Computed values

Formula  Symmetry  Case  Theory  Remark  Frequency at 50% cumulative lattice thermal conductivity [cm-1]  Frequency at 90% cumulative lattice thermal conductivity [cm-1]
InVP2O8  #12  at 300 K  r²SCAN+U  -  73  225
ScRbO2  #166  at 300 K  r2SCAN  -  89  269
HfF4  #14  at 600 K  r2SCAN  -  59  171
Mg14CdZnO16  Pmmm  at 600 K  r2SCAN  -  66  286
rutile NiF2  P42/mnm  at 300 K  r²SCAN+U  -  106  219
GaAl3O6  P-1  at 300 K  r2SCAN  -  94  286
zircon-type TmPO4  -  at 600 K  r2SCAN  -  72  177
SnInAgS4  #74  at 600 K  r2SCAN  -  29  127
PtRb2S2  #71  at 600 K  r²SCAN+rVV10  -  49  147
In2Ag2TeSe3  #5  at 300 K  r²SCAN+rVV10  -  26  83
CsW3Cl9  P-3  at 300 K  r²SCAN+U+rVV10  -  21  53
BaSiN2  #64  at 600 K  r2SCAN  -  72  516
SrV2O9P2  #62  at 300 K  r²SCAN+U  -  65  321
rhombohedral SnTe  -  at 300 K  r²SCAN+rVV10  These force constants put the top of the spectrum at 143 cm⁻¹, where frozen waves give 133, so the fit is doubtful  55  98
Al2SbP  #122  at 300 K  r²SCAN+rVV10  -  44  97
Bi2ErO4Cl  #123  at 300 K  r2SCAN  -  61  313
Sc2Ba3TeO9  #186  at 600 K  r2SCAN  -  60  325
NbAgCs2S4  #70  at 300 K  r²SCAN+rVV10  -  25  111
TlTbP2Se6  P21  at 600 K  r²SCAN+rVV10  -  19  55
BaMn2O9P2  #5  at 300 K  r²SCAN+U  -  56  155
Au3Tm3Sb4  #220  at 300 K  r2SCAN  -  25  69
orthorhombic GeS2  #43  at 300 K  r²SCAN+rVV10  -  32  192
Mg5MnSb4  P3m1  at 300 K  r²SCAN+rVV10  -  44  90
Ca2HfO4  Pbca  at 300 K  r2SCAN  -  66  210